Simulation summary

DFT-PBEsol predicts that Pu2Rh2In [P4/mbm] has a volume of the conventional unit cell (10 atoms) of 201.7 Å³.